DFT results

According to r2SCAN+U, KUNb6Cl18 (space group R3) has a magnitude of the U spin magnetic moment with spin-orbit coupling of 2.59 μB and a net spin moment with SOC of 2.90 μB per formula unit.

According to r2SCAN+U+rVV10, RbTl$_2$CrCl$_6$ (space group No. 14) has a magnitude of the Cr spin magnetic moment with spin-orbit coupling of 2.74 μB and a net spin moment with SOC of 3.00 μB per formula unit.